Task: estimate the r2SCAN meta-GGA result for SnScLa₂O (P4/mmm).
Answer: Bader volume averaged over La sites 24.5 Å^3, Bader volume averaged over Sc sites 15.8 Å^3, Bader volume averaged over Sn sites 40.4 Å^3 and Bader volume averaged over O sites 12.9 Å^3

Q: What does r2SCAN meta-GGA give for NdOsSi3 (I4mm)?
A: The Bader volume averaged over Nd sites is 18.6 Å^3, the Bader volume averaged over Os sites is 24.8 Å^3 and the Bader volume averaged over Si sites is 15.3 Å^3.